Calculations on tungsten tantalum silicide (W2TaSi6) (Fmmm) with PET-OMAD-S (machine-learned potential) yield a cell volume per atom of 13.7 Å^3/atom.
Calculations on manganese aluminum germanide (Mn2Al2Ge) (C2/m) with r²SCAN yield a cell volume per atom of 15.5 Å^3/atom.